Computed values

- monoclinic Ba$_{2}$ZnSi$_{2}$O$_{7}$ (space group C2/c, no. 15), lithium on the zinc site: HSE (remark: further charges may be stable) transition level above valence band (0/-1) 0.86 eV, transition level below conduction band (0/-1) 5.06 eV
- monoclinic GeS (space group P2$_{1}$/m, no. 11), fluorine on the sulfur site: HSE (remark: The perfect crystal gains by a distortion that a defect or a carrier set off in another calculation, so it is probably unstable at 0 K, and these numbers are for the undistorted form) transition level above valence band (+1/0) 0.47 eV, transition level below conduction band (+1/0) 0.00 eV
- tetragonal HfSiO$_{4}$ (space group I4$_{1}$/amd, no. 141), complex of nitrogen on the oxygen site and nitrogen on the oxygen site: HSE transition level above valence band (+2/+1) 2.20 eV, transition level below conduction band (+2/+1) 5.04 eV, transition level above valence band (+1/0) 2.53 eV, transition level below conduction band (+1/0) 4.71 eV, transition level above valence band (0/-2) 3.45 eV, transition level below conduction band (0/-2) 3.80 eV
- cubic MgTe (space group F$\bar{4}$3m, no. 216), iodine on the tellurium site: HSE transition level above valence band (+1/0) 3.18 eV, transition level below conduction band (+1/0) 0.15 eV, transition level above valence band (0/-1) 3.30 eV, transition level below conduction band (0/-1) 0.03 eV
- antiperovskite Ca$_{3}$SnO, lanthanum on the calcium site: HSE transition level above valence band (+1/0) 0.37 eV, transition level below conduction band (+1/0) 0.00 eV
- Mg2ZnP2 (space group P3m1), interstitial P: r²SCAN with HSE06 band edges transition level above valence band (+1/-1) 0.72 eV, transition level below conduction band (+1/-1) 0.94 eV
- orthorhombic HgCdS$_{2}$ (space group Pna2$_{1}$, no. 33), sulfur antisite on the mercury site: HSE transition level above valence band (+2/+1) 0.38 eV, transition level below conduction band (+2/+1) 0.94 eV, transition level above valence band (+1/0) 0.61 eV, transition level below conduction band (+1/0) 0.71 eV
- rhombohedral CdIn$_{4}$As$_{4}$S (space group R3m, no. 160), oxygen on the arsenic site, 3a (0, 0, 0.95): r²SCAN+rVV10 with HSE06 band edges transition level above valence band (+1/0) 0.47 eV, transition level below conduction band (+1/0) 0.00 eV